Within DFT (PBE), Sr2Rh5B4 in Fmmm is found to have a unit cell volume of 636.7 Å³, a number of atoms in the cell of 44 and a volume per atom of 14.47 Å³.
Rh3Cu6InSn2 in #12 was studied in r²SCAN+D3(BJ)-ATM, where its cell volume (24 atoms) equals 338.1 Å³.
K2LiBP2 in #12 was studied in AM05, where its unit cell volume (Z = 4) equals 589.1 Å³ and its volume per atom equals 24.55 Å³.
Sr2AgSn in #11 was studied in hybrid DFT (HSE06), where its unit cell volume equals 273.6 Å³ and its number of formula units Z equals 2.
Within DFT (PBE), Al5NP2As2 in #160 is found to have a cell volume (hexagonal axes) of 591.4 Å³ and a number of formula units Z of 3.
Ba8PtAu2In in P2/m was studied in DFT (r2SCAN), where its unit cell volume equals 600.8 Å³ and its number of formula units Z equals 1.
Within DFT (PBEsol), ordered Cs0.25Rb0.5K0.25I in #65 is found to have a cell volume of 780.6 Å³, a number of atoms in the cell of 16 and a volume per atom of 48.78 Å³.
Fe2Co5Ni in #123 was studied in DFT (PBEsol), where its cell volume V equals 84.53 Å³ and its number of formula units Z equals 1.
TiNb3C2 in #156 was studied in DFT (PBEsol), where its volume of the unit cell (Z = 1) equals 81.17 Å³ and its volume per atom equals 13.53 Å³.
Within DFT (PBEsol), In2Hf2O7 in #12 is found to have a volume of the conventional unit cell (Z = 2) of 329.8 Å³ and a volume per atom of 14.99 Å³.
SrMgCl4 in #65 was studied in DFT (r2SCAN), where its unit cell volume (Z = 2) equals 327.1 Å³ and its volume per atom equals 27.26 Å³.
SnSiO4 in #3 was studied in rigid-ion Morse (force field), where its volume of the conventional unit cell equals 288.7 Å³, its number of formula units Z equals 3 and its volume per atom equals 16.04 Å³.